DFT results

Zr$_5$NiSn$_3$(10-10) (P6$_3$/mcm), ISPIN = 1 / PBEsol / surface energy γ 1.51 J m-2